Calculated properties

Na3In2GaO6 (space group P-31m, trigonal) | DFT-r2SCAN (remark: without LO-TO splitting) | top optical phonon 530 cm⁻¹
Cs2KInI4 (space group P2/m, monoclinic) | DFT-PBEsol (remark: without LO-TO splitting) | top optical phonon 105 cm⁻¹
CeAu2P2 (space group I4/mmm, tetragonal) | PET-OMat-S (machine-learned potential) (remark: without LO-TO splitting) | top optical phonon 296 cm⁻¹
AlPS4 (aluminium thiophosphate) (space group I-4, tetragonal) | PET-OMat-S (machine-learned potential) (remark: without LO-TO splitting) | top optical phonon 524 cm⁻¹
Ba3PtO4 (space group I4/mmm, tetragonal) | MACE-MPA-0 (machine-learned potential) (remark: without LO-TO splitting) | top optical phonon 520 cm⁻¹
Mo3WN2 (space group Pmm2), +2% uniaxial strain along [001], other dimensions held | DFT-r2SCAN (remark: without LO-TO splitting) | top optical phonon 552 cm⁻¹
Mg5ZnTe6 (space group P-31m, trigonal), +2% strain applied along the [0001] axis | SG4 (remark: without LO-TO splitting) | top optical phonon 282 cm⁻¹
Li2TiN2 (space group P-3m1, trigonal) | r2SCAN+D3(BJ)-ATM (remark: without LO-TO splitting) | top optical phonon 704 cm⁻¹
YIrSi (space group Pnma) | DFT-r2SCAN (remark: without LO-TO splitting) | top optical phonon 360 cm⁻¹
RbPSe3 (space group Immm, orthorhombic) | DFT-PBEsol (remark: without LO-TO splitting) | top optical phonon 496 cm⁻¹
Ag4Pt4Bi (space group I4/mmm, tetragonal) | PET-OMat-S (machine-learned potential) (remark: without LO-TO splitting) | top optical phonon 154 cm⁻¹
Pd5AuAg2 (space group P2/m, monoclinic) | EAM (force field) (remark: without LO-TO splitting) | top optical phonon 204 cm⁻¹
Si2CGe (space group P-4m2, tetragonal), -1% strain applied along the [100] axis | DFT-PBEsol (remark: without LO-TO splitting) | top optical phonon 638 cm⁻¹
Fe2Pt6CuAg (space group Cm, monoclinic) | EAM (force field) (remark: without LO-TO splitting) | top optical phonon 232 cm⁻¹
Tl2FeSe2 (space group Ibam, orthorhombic) | DFT-PBEsol (remark: not the ground state; doubtful: it relaxed to a cell whose proportions differ from the given one's by over 8%; without LO-TO splitting) | top optical phonon 254 cm⁻¹
UCo2Ni2Pb (space group Imm2, orthorhombic) | MACE-MPA-0 (machine-learned potential) (remark: without LO-TO splitting) | top optical phonon 245 cm⁻¹